DFT results

When Na2ThF6 (P-31m, #162) is calculated with r2SCAN, the unit cell volume (9 atoms) is 139.5 Å³.
We ran r²SCAN+rVV10 on KHgCl3 (Pnma, #62) and found that its unit cell volume (20 atoms) is 589.4 Å³ and its volume per atom is 29.47 Å³.
When BiNSe2F6 (Cmmm, #65) is calculated with r²SCAN+D3(BJ) (remark: doubtful: two programs disagree under rev-vdW-DF2), the volume of the conventional unit cell (Z = 2) is 362.0 Å³ and the volume per atom is 18.10 Å³.
We ran r²SCAN+U on Ca2TaMoO6 (P21/m, #11) and found that its unit cell volume is 245.2 Å³ and its number of atoms in the cell is 20.
We ran r2SCAN on PbZrO4 (I41/a, #88) and found that its unit cell volume (24 atoms) is 292.1 Å³.
When YCoP (P63/mmc, #194) is calculated with r2SCAN, the unit-cell volume (6 atoms) is 101.2 Å³.
We ran PBE on NiSi (Fm-3m, #225) and found that its unit cell volume is 106.6 Å³, its number of formula units Z is 4 and its volume per atom is 13.32 Å³.
When Ru4NiPdAl4 (Amm2, #38) is calculated with HISS, the unit cell volume is 261.0 Å³, the number of atoms in the cell is 20 and the volume per atom is 13.05 Å³.
When BeSnAs2 (R3m, #160) is calculated with LDA, the conventional cell volume (hexagonal axes) is 260.7 Å³, the number of atoms in the cell is 12 and the volume per atom is 21.73 Å³.
We ran HSE06 on RbNaGe2O5 (Pna21, #33) and found that its volume of the conventional unit cell (Z = 8) is 1171 Å³.
When Gd3Ni3IrGa2 (C2/m, #12) is calculated with r2SCAN, the unit cell volume (Z = 4) is 612.0 Å³ and the volume per atom is 17.00 Å³.
We ran PBEsol on Cd3SSe2 (Cc, #9) and found that its volume of the unit cell (Z = 4) is 646.1 Å³.
We ran r²SCAN+rVV10 on Tl2CaCdCl6 (P4mm, #99) and found that its unit cell volume (10 atoms) is 287.8 Å³.
We ran SevenNet-0 (machine-learned potential) on Ni3In2Bi (P6/mmm) and found that its unit-cell volume (6 atoms) is 108.9 Å³.
We ran HSE06 on Cu4CoSn2S7 (C2, #5) (remark: not the ground state) and found that its unit-cell volume is 563.9 Å³, its number of atoms in the cell is 28 and its volume per atom is 20.14 Å³.
When Zr2TiS2Se4 (P3m1, #156) is calculated with rVV10, the cell volume V (9 atoms) is 215.0 Å³ and the volume per atom is 23.89 Å³.